compound; space group; method; Cv(50 K) [J/(mol K)]; Cv(100 K) [J/(mol K)]; Cv(200 K) [J/(mol K)]; Cv(298 K) [J/(mol K)]; Cv(600 K) [J/(mol K)]; Cv(1000 K) [J/(mol K)]
Ba4CaSe5; R-3m, #166; r2SCAN+rVV10; 123; 203; 236; 243; 248; 249
Heusler AlMnNi2; -; r2SCAN; 14.0; 47.6; 80.0; 90.0; 97.2; 98.8
CdZnO2; Pna21; r2SCAN; 22.0; 41.6; 68.8; 82.4; 94.8; 98.0
NbO6SnTi; P-31c, #163; r2SCAN+U; 18.9; 61.2; 135.0; 173.7; 209.7; 218.7